Task: estimate the optB86b-vdW result for RbInO2 (R3m, No. 160) (remark: doubtful).
Answer: direction-averaged hole mass mh (harmonic mean) 1.896 m0